Na2CePuS4 (P2/m)
functional: r2SCAN
formation energy from the elements: -2.02 eV/atom

LaY2O4I (P4/mmm)
functional: MS2
formation energy from the elements: -3.34 eV/atom

K₃Cu₂NpCl₉ (C2/m)
functional: r2SCAN+rVV10
formation energy from the elements: -1.80 eV/atom

ordered NbSe₀.₇₅S₁.₂₅ (Cm)
functional: LDA
remark: doubtful: it includes the strain energy of another functional's geometry
formation energy from the elements: -1.07 eV/atom

ordered Sn₁.₅Ge₁.₅C (R3m)
functional: PET-MAD-S 1.6 (machine-learned potential)
formation energy from the elements: 0.48 eV/atom

NaAg₂AlBr₆ (Fm3̄m)
functional: PBEsol+D3(BJ)
remark: doubtful: it includes the strain energy of another functional's geometry
formation energy from the elements: -0.76 eV/atom

BaPtBi (P6̄m2)
functional: r2SCAN+rVV10
formation energy from the elements: -0.86 eV/atom

Mg₃AuZn₈ (R3m)
functional: r2SCAN
formation energy from the elements: -0.16 eV/atom

ordered Mg₀.₅Cd₀.₅Se₀.₅Te₀.₅ (R3m)
functional: PBEsol
formation energy from the elements: -0.74 eV/atom

NaOsCl5 (C2/c)
functional: r2SCAN+rVV10
formation energy from the elements: -1.02 eV/atom

Bi₃(O₂)(PO₄)₃ (C2)
functional: r2SCAN
formation energy from the elements: -1.87 eV/atom

Rb3Np2ZrS6 (C2/m)
functional: r2SCAN+rVV10
formation energy from the elements: -1.84 eV/atom

ZrSeTe (C2/m)
functional: r2SCAN+rVV10
formation energy from the elements: -1.32 eV/atom

C₁₂H₈Br₂FeN₄ (Pnnm)
functional: r2SCAN+rVV10
formation energy from the elements: 0.01 eV/atom

KHgAlF₆ (P3̄1c)
functional: r2SCAN
formation energy from the elements: -2.94 eV/atom

ZnMn10N8 (C2/m)
functional: r2SCAN
formation energy from the elements: -0.48 eV/atom

ordered Hg₀.₅Zn₀.₅O (I4̄2d)
functional: r2SCAN
formation energy from the elements: -0.92 eV/atom

Mg₄GaSn (P4/mmm)
functional: r2SCAN
formation energy from the elements: -0.17 eV/atom

Cs₂HfF₆ (cesium hexafluorohafnate) (P3̄m1)
functional: r2SCAN
formation energy from the elements: -3.72 eV/atom

C₅N₄ (R3c)
functional: r2SCAN+rVV10
formation energy from the elements: 0.74 eV/atom

PbSiC (Imm2)
functional: r2SCAN
formation energy from the elements: 0.92 eV/atom

BaPd₂Sn (R3̄m)
functional: r2SCAN+D3(BJ)-ATM
formation energy from the elements: -0.73 eV/atom

SnVO(PO₄) (P1̄)
functional: r2SCAN+U
formation energy from the elements: -2.30 eV/atom

C₁₃H₁₀INO₄ (P1̄)
functional: r2SCAN+rVV10
formation energy from the elements: -0.23 eV/atom

W₃Co₃Pt₂ (Pmm2)
functional: HSE06
remark: doubtful: it includes the strain energy of another functional's geometry
formation energy from the elements: 0.03 eV/atom

CsBeB₃O₆ (Pna2₁)
functional: r2SCAN
formation energy from the elements: -2.63 eV/atom

Mg₈Ga₂Si (C2/m)
functional: r2SCAN
formation energy from the elements: -0.07 eV/atom

In16RuMo7O48 (Cmmm)
functional: r2SCANh
formation energy from the elements: -1.80 eV/atom

ZrCo₂Sb₂ (P3̄m1)
functional: MACE-MPA-0 (machine-learned potential)
formation energy from the elements: -0.23 eV/atom

ScPdPtSn (F4̄3m)
functional: r2SCAN
formation energy from the elements: -0.94 eV/atom

Ba₂WO₅ (Pnma)
functional: HSE06
formation energy from the elements: -2.73 eV/atom

ordered GeSe₀.₅Te₀.₅ (R3m)
functional: SCAN
formation energy from the elements: -0.11 eV/atom